{"formula": "Al2As3Ga2N", "sg": "P-4m2, #115", "xc": "SevenNet-l3i5 (machine-learned potential)", "volume of the conventional unit cell [Å³]": 160.7, "number of atoms in the cell": 8, "volume per atom [Å³]": 20.09}
{"formula": "In4O9Pb3", "sg": "R32, #155", "xc": "r²SCAN", "volume of the conventional unit cell (hexagonal axes) [Å³]": 712.6, "number of atoms in the cell": 48}
{"formula": "CoRh2Pt", "sg": "I-4m2", "xc": "MS0", "volume of the conventional unit cell (Z = 2) [Å³]": 106.0}
{"formula": "SSeTe2Zn4", "sg": "I-42m, #121", "xc": "GGA-PBEsol", "volume of the conventional unit cell [Å³]": 386.8, "number of formula units Z": 2}
{"formula": "zincblende GeSi", "xc": "PW91", "volume of the conventional unit cell [Å³]": 175.3, "number of formula units Z": 4}
{"formula": "CdHfRu2", "sg": "P4/mmm, #123", "xc": "rSCAN", "volume of the conventional unit cell (Z = 1) [Å³]": 65.50}
{"formula": "Ba2BiNbO6", "sg": "R-3, #148", "xc": "r2SCAN+rVV10", "volume of the conventional unit cell (hexagonal axes) [Å³]": 468.6, "number of formula units Z": 3, "volume per atom [Å³]": 15.62}
{"formula": "MoO4S4W3", "sg": "Pm, #6", "xc": "BEEF-vdW", "volume of the conventional unit cell [Å³]": 191.6, "number of atoms in the cell": 12}
{"formula": "HgS2Zn", "sg": "I-42d, #122", "xc": "r2SCAN50", "volume of the conventional unit cell [Å³]": 354.8, "number of formula units Z": 4}
{"formula": "GdIn2Ni9", "sg": "P4/mbm, #127", "xc": "r²SCAN", "volume of the conventional unit cell (24 atoms) [Å³]": 322.8}
{"formula": "CuF5Mo", "sg": "C2/c, #15", "xc": "r2SCAN+U", "volume of the conventional unit cell (28 atoms) [Å³]": 385.3}
{"formula": "rock-salt InN", "sg": "Fm-3m", "xc": "GGA-PBEsol", "volume of the conventional unit cell (Z = 4) [Å³]": 100.5}
{"formula": "Co2F6Pd", "sg": "P-31m, #162", "xc": "r2SCAN+U", "volume of the conventional unit cell (9 atoms) [Å³]": 110.8, "volume per atom [Å³]": 12.31}
{"formula": "bcc Au", "xc": "PET-OMAD-S (machine-learned potential)", "volume of the conventional unit cell (2 atoms) [Å³]": 33.96, "volume per atom [Å³]": 16.98}
{"formula": "I4NaRb2Tl", "sg": "P2/m, #10", "xc": "DFT-LDA", "volume of the conventional unit cell [Å³]": 317.6, "number of formula units Z": 1}
{"formula": "Zr", "sg": "R-3m", "xc": "r²SCAN", "volume of the conventional unit cell (hexagonal axes) [Å³]": 212.0, "number of atoms in the cell": 9, "volume per atom [Å³]": 23.55}